Computed values

Tl<sub>2</sub>PbO<sub>4</sub> (Pnma, #62) | r²SCAN (remark: with spin-orbit coupling) | decomposition energy (negative if stable): 51 meV atom⁻¹
PbTiO<sub>3</sub> (C2/c, #15), Ti-on-Pb antisite (TiPb) | HSE (remark: further charges may be stable) | charge-state transition level (2+/+) referenced to the VBM: 2.91 eV | charge-state transition level (2+/+) under the CBM: 0.94 eV | charge-state transition level (+/−) referenced to the VBM: 3.33 eV | charge-state transition level (+/−) under the CBM: 0.52 eV
NiIrSi (F-43m, #216) | r²SCAN | nearest-neighbour Ir–Si distance: 2.36 Å | nearest-neighbour Ni–Si distance: 2.36 Å
Rb<sub>2</sub>AgHg<sub>2</sub>Cl<sub>8</sub> (C2/m, #12) | r²SCAN+rVV10 | nearest-neighbour Hg–Cl distance: 2.34 Å | nearest-neighbour Ag–Cl distance: 2.44 Å | nearest-neighbour Rb–Cl distance: 3.33 Å
La<sub>2</sub>FeAl<sub>4</sub>Ge<sub>2</sub> (I4/mmm, #139) | r²SCAN | DOS at the Fermi level: 0.28 per eV per atom
Ru2FeAl (P4/mmm) | r²SCAN | electric field gradient (EFG) V<sub>zz</sub> at aluminum nuclei: 0.27 ×10²¹ V/m² | Al quadrupolar asymmetry parameter η<sub>Q</sub>: 0.00 | Al NQCC (absolute value): 0.960 MHz | max. NQR freq. (Al): 0.288 MHz
CuHg<sub>2</sub>AlS<sub>4</sub> (I-42m, #121) | r²SCAN+rVV10 | mean atomic volume: 22 Å³ per atom
Ti<sub>4</sub>MoAu<sub>3</sub> (P4/mmm, #123) | r²SCAN + SOC | hardness parameter κ: 7.59 | upper bound on (BH)_max: 12 kJ/m³ | magnetic polarization J (spin only): 0.24 T
SrBaSb (I4/mmm, #139), with the lattice vectors of SrCaSb | vdW-DF-cx | near-Fermi-level density of states (DOS, window half-width ≈ 0.2 eV): 0.422 states/eV per atom
Pb<sub>5</sub>MgSe<sub>6</sub> (C2/m, #12) | HSE | ρ<sub>calc</sub>: 7.596 g cm⁻³ | mean distance to the closest neighbouring atom: 2.903 Å | a-axis lattice constant: 7.451 Å | length of lattice vector b: 12.84 Å | c: 7.439 Å | cell angle beta (conventional cell): 109.5 degrees
In<sub>4</sub>Bi (P-3m1, #164), [0001]–[11-20] shear strain: +2.4% | GGA-PBEsol | theoretical energy band gap: 0.0 eV
Pd<sub>2</sub>Hg<sub>2</sub>Al (131) (Cmmm, #65) | r²SCAN | specific surface energy: 0.9 J/m2
Hf<sub>3</sub>Co<sub>2</sub>Au<sub>3</sub> (P-62m, #189) | r²SCAN | net magnetization: 0.0 μB per atom
Nb<sub>4</sub>CuAgAl<sub>6</sub> (C2/m, #12) | MACE-MPA-0 (machine-learned potential) | frequency of the lowest Γ-point optical mode (negative values denote imaginary frequencies): 77.09 cm⁻¹
YAl (Cmcm, #63) | r²SCAN | elastic stiffness constant C<sub>44</sub>: 38.7 GPa | elastic stiffness constant C<sub>55</sub>: 70.3 GPa | elastic stiffness constant C<sub>66</sub>: 35.8 GPa
Y<sub>3</sub>Zn<sub>2</sub>CdIn<sub>6</sub> (C2/m, #12), +2% uniaxial deformation along [010] | r²SCAN | distance from Y to its farthest first-shell neighbor: 3.260 Å | mean transverse normal strain: -0.418 %
Th<sub>2</sub>AmO<sub>6</sub> (P-3m1, #164) | r²SCAN | electron density-of-states effective mass: 15 m_e | conduction-band effective DOS at 300 K: 1.4e+21 per cm³ | CB1–CB2 separation within the CBM spin channel: 0.69 eV | hole effective mass m<sub>p</sub>*: 3.6 m_e | hole DOS mass m<sub>dh</sub>: 5.5 m_e | hole effective density of states (Nv) at 300 K: 3.2e+20 per cm³
orthorhombic CaGeO<sub>3</sub> perovskite, hole-type charge carriers | r²SCAN + SOC | Seebeck coefficient S at T = 900 K and doping concentration 1e+18 cm⁻³: 836 μV/K | Seebeck coefficient S at T = 900 K and doping concentration 1e+19 cm⁻³: 638 μV/K | Seebeck coefficient S at T = 900 K and doping concentration 1e+20 cm⁻³: 440 μV/K | Seebeck coefficient S at T = 900 K and doping concentration 1e+21 cm⁻³: 247 μV/K
LaGaC (C2/m, #12) | r²SCAN | reflectivity (450 nm): 46 % | reflectivity (550 nm): 53 % | reflectivity (633 nm): 51 % | reflectivity (650 nm): 51 %
Sm<sub>6</sub>NiBr<sub>10</sub> (P-1, #2) | r²SCAN+rVV10 (remark: 4f levels left out) | energy above the convex hull: 0.0 meV atom⁻¹ | ρ<sub>calc</sub>: 5.41 g cm⁻³
Bi<sub>7</sub>O<sub>5</sub>F<sub>11</sub> (C2, #5), neutral O vacancy (VO), Wyckoff position 4c at (0.11, 0.73, 0.95), O-rich limit | r²SCAN | formation energy: 3.8 eV
Li2MnGeBr6 (R3) | r²SCAN+U+rVV10 | barycentre of the filled part of the Br 4p band referenced to the valence band edge E<sub>v</sub>: -2.26 eV
NbMo<sub>6</sub>Cr (Amm2, #38) | r²SCAN | Cr NQCC (absolute value): 0.237 MHz | max. NQR freq. (Cr): 0.121 MHz
Ba<sub>2</sub>Sr<sub>3</sub>BiCuTi<sub>5</sub>O<sub>18</sub> (P3, #143) | r²SCAN | ρ<sub>calc</sub>: 6.05 g cm⁻³ | decomposition energy (negative if stable): 45 meV atom⁻¹ | cohesive energy: 5.99 eV atom⁻¹
Sn7GeO16 (Immm), interstitial H, in the growth that favours it most | r²SCAN with HSE06 band edges | formation energy at the VBM for charge state +1: -1.91 eV | formation energy at the VBM for charge state 0: 0.91 eV
TiSi<sub>2</sub>C<sub>3</sub> (P3m1, #156), pressure: 5 GPa | HSE | theoretical energy band gap: 1.6 eV
In2Ga2BAs5 (Cm), neutral In interstitial, 50-atom cell | r²SCAN (remark: doubtful: the moment doesn't fit the electron count, so bands are partly filled on this k-mesh) | total magnetic moment per cell: 0.834 μB | max. atomic spin moment m<sub>s</sub>: 0.054 μB
Ca<sub>15</sub>NiIr<sub>4</sub>O<sub>24</sub> (C2, #5) | r²SCAN+U | nearest-neighbour Ir–O distance: 1.99 Å | nearest-neighbour Ni–O distance: 2.13 Å | nearest-neighbour Ca–O distance: 2.30 Å
MgO (Fm-3m, #225) | r²SCAN | slope of E<sub>g</sub>(T) at 300 K from lattice expansion alone: -0.34 meV/K | thermal-expansion term of the zero-point band-gap renormalisation: -120 meV | thermal expansion (TE) correction to the static-lattice bandgap at 300 K: -171 meV
glassy Zr<sub>2</sub>Al<sub>2</sub>O<sub>7</sub>, Co interstitial defect (Co<sub>i</sub>) | HSE (remark: this method failed its lab check; a learned potential made the glass) | standard deviation of the (+3/+2) charge transition level above the VBM across sites: 0.45 eV | standard deviation of the (+2/+1) charge transition level above the VBM across sites: 0.45 eV | standard deviation of the (+1/0) charge transition level above the VBM across sites: 0.29 eV
NaGeO(PO<sub>4</sub>) (C2/c, #15) | r²SCAN | hole effective mass m<sub>h</sub>* at 12° from [100]: 1.7 m_e | hole effective mass at 12° from the normal to the ab plane: 7.4 m_e | hole effective mass along the b axis: 40 m_e
AgAu2Cd4 (R-3m) | r²SCAN | silver 4d occupation number per atom: 9.9 | DOS-weighted average of E − E<sub>F</sub> over occupied Ag 4d states: -5.16 eV | gold 5d occupation number per atom: 9.8 | DOS-weighted average of E − E<sub>F</sub> over occupied Au 5d states: -4.79 eV | cadmium 4d occupation number per atom: 10 | DOS-weighted average of E − E<sub>F</sub> over occupied Cd 4d states: -9.27 eV